First-principles data

| compound | symmetry | case | functional | result |
|---|---|---|---|---|
| Li₃LaTe₃ | R3̄, no. 148 | temperature: 300 K | r2SCAN+rVV10 | frequency below which heat is carried in 100 nm grains (50%) 36 cm-1; frequency below which heat is carried in 100 nm grains (90%) 97 cm-1 |
| barium platinate (BaPtO₃) | P6₃mc, no. 186 | - | r2SCAN meta-GGA | elastic constant (C11) 115 GPa; elastic constant (C12) 41.2 GPa; elastic constant (C13) 28.7 GPa; elastic constant (C33) 237 GPa; elastic constant (C44) 10.4 GPa |
| La₂Mg₁₂In₇ | P3̄, no. 147 | - | r2SCAN meta-GGA | resistivity times mean free path along worst axis 37.5 ×10⁻¹⁶ Ω m² |
| TiN(001) on Ta2O5(110) (B-type pentoxide structure) | - | - | r2SCAN+rVV10 | spacing 2.03 Å |
| NaSrCaSi₄O₁₀F | P1̄, no. 2 | - | HSE06 hybrid DFT | computed band gap 6.65 eV |
| tetragonal Pt₂Si (101) on a cubic CdF₂ (110) substrate | - | - | r2SCAN+rVV10 | shortest distance across 2.52 Å; interface dipole 0.10 eV |
| CsTlThTe₃ | P2₁/m, no. 11 | - | r2SCAN+rVV10 | energy above hull 30 meV/atom; cohesive energy 4.00 eV/atom; density 6.38 g/cm³; formation energy with spin-orbit coupling -1.155 eV/atom |
| CaMg₃GeN₄ | Cm, no. 8 | Ca vacancy, chemical potentials set by the host's decomposition products | r2SCAN with HSE06 band edges | formation energy with Fermi level at valence band top (charge +2) 3.81 eV; formation energy with Fermi level at valence band top (charge -1) 4.67 eV; formation energy with Fermi level at valence band top (charge -2) 5.93 eV |